Simulation summary

[AM05] BaZnO2 (#152): unit-cell volume = 199.6 Å³, number of atoms in the cell = 12
[r²SCAN] GaAlInBP4 (Pm): unit-cell volume = 154.3 Å³, number of atoms in the cell = 8, volume per atom = 19.29 Å³
[r2SCAN+rVV10] Na2AlIO6 (#146): unit-cell volume (hexagonal axes, 30 atoms) = 347.4 Å³
[r²SCAN] MoIrSi (#74): unit-cell volume (12 atoms) = 168.9 Å³
[r2SCAN+rVV10] cubic antiperovskite Sr3AsN: unit-cell volume = 129.9 Å³, number of atoms in the cell = 5
[r²SCAN] CoIr2 (#139): unit-cell volume = 79.20 Å³, number of atoms in the cell = 6
[r²SCAN] In2Ga2AlSb5 (#119): unit-cell volume = 628.2 Å³, number of formula units Z = 2
[r²SCAN] LiBrF6 (#166) (remark: doubtful: two programs disagree under PBEsol): unit-cell volume (hexagonal axes) = 383.1 Å³, number of formula units Z = 3